Computed values

## rhodium palladium germanide (RhPdGe2) (Pmc2_1, no. 26)
r²SCAN results
Re εr at 633 nm wavelength: 9.0
ε2 at 633 nm: 22

## zinc protactinium neptunium oxide (Zn2PaNpO8) (C2/m, no. 12)
HSE06 results
calculated band-gap energy: 2.47 eV

## (100)-oriented AgInO5S surface (C2/c, no. 15), outermost layer O, subsurface O and AgInOS
r²SCAN results
mean in-plane tensile surface stress: 1.1 N/m

## intermetallic CrMn2Rh (P4/mmm, no. 123)
r²SCAN results
ρλ figure of merit along the worst transport axis: 25.3 ×10⁻¹⁶ Ω m²
current spin polarization: 25 %

## Y3Rh2Ga3 (Cmcm)
r²SCAN results
electric field gradient Vzz at Rh: -6.49 ×10²¹ V/m²
EFG asymmetry (Rh): 0.07

## scandium tantalum oxide (ScTaO4) (P2_1/c, no. 14), hole-type charge carriers
r2SCAN + spin-orbit coupling results
S at carrier concentration 1e+18 cm⁻³ and T = 300 K: 605 μV K⁻¹
S at carrier concentration 1e+19 cm⁻³ and T = 300 K: 408 μV K⁻¹
S at carrier concentration 1e+20 cm⁻³ and T = 300 K: 215 μV K⁻¹
S at carrier concentration 1e+21 cm⁻³ and T = 300 K: 67 μV K⁻¹

## intermetallic Fe8Ir (I4/mmm, no. 139)
r²SCAN results
volume-normalized absorption cross section of a small nanosphere in water (400–700 nm): 14 μm²/μm³
volume-normalized absorption cross section of a small nanosphere in water (700–1350 nm): 5.2 μm²/μm³

## C24H44N2O4 (P-1, no. 2)
r2SCAN+rVV10 results
cell volume per atom: 8.0 Å^3/atom

## Ca2GeVO6 (P2_1/c, no. 14)
r2SCAN+U results
bulk modulus B: 194 GPa

## orthorhombic BaH2
PBE0 results
calculated direct band gap: 5.16 eV

## CuB(S0.375Se0.625)2 (I-42d, no. 122), substitutionally disordered alloy
HSE06 results
calculated band-gap energy: 2.41 eV

## barium yttrium silver selenide (Ba2YAg5Se6) (C2/m, no. 12)
r2SCAN+rVV10 results
CBM effective mass: 0.61 m0